Calculated properties

1. Ca2GeO4 (space group Pnma), N on O's site, site 4c at 0.41 0.25 0.26: r2SCAN with HSE06 band edges (2+/3+) CTL below the CBM 4.74 eV, (0/2+) CTL above the VBM 1.31 eV, (0/2+) CTL below the CBM 4.15 eV, (-/0) CTL above the VBM 2.81 eV, (-/0) CTL below the CBM 2.65 eV